First-principles data

Fe2CoSn3 (Cmmm), interstitial fluorine by r²SCAN → effective volume of one added fluorine atom 2.7 Å^3, change in total magnetic moment of the cell on adding one F atom -0.61 μB